According to r²SCAN, CaCu10In (Pmmm) has an ω$_{p}$ of 5.78 eV, a Fermi velocity v$_{F}$ (rms) of 7.39 ×10⁵ m/s, a ρλ of 11.5 ×10⁻¹⁶ Ω m², a smallest principal plasma frequency of 5.39 eV, a maximum plasma frequency of 6.34 eV and a ρλ product along the best axis of 9.90 ×10⁻¹⁶ Ω m².
According to r²SCAN, MgRuSi (Pnma) has an ω$_{p}$ of 3.08 eV, a Fermi velocity v$_{F}$ (rms) of 3.85 ×10⁵ m/s, a ρλ of 21.7 ×10⁻¹⁶ Ω m², a smallest principal plasma frequency of 2.95 eV, a maximum plasma frequency of 3.22 eV and a ρλ product along the best axis of 20.8 ×10⁻¹⁶ Ω m².
At the r2SCAN+U level, NiPtSnO6 (P42nm) shows an ω$_{p}$ of 0.53 eV, a Fermi velocity v$_{F}$ (rms) of 0.90 ×10⁵ m/s, a ρλ of 170 ×10⁻¹⁶ Ω m², a smallest principal plasma frequency of 0.19 eV, a maximum plasma frequency of 0.64 eV and a ρλ product along the best axis of 121 ×10⁻¹⁶ Ω m².
According to r²SCAN, MnAlCr$_{2}$Se$_{6}$ (R3) has an ω$_{p}$ of 0.73 eV, a Fermi velocity v$_{F}$ (rms) of 1.20 ×10⁵ m/s, a ρλ of 124 ×10⁻¹⁶ Ω m², a smallest principal plasma frequency of 0.65 eV, a maximum plasma frequency of 0.76 eV and a ρλ product along the best axis of 114 ×10⁻¹⁶ Ω m².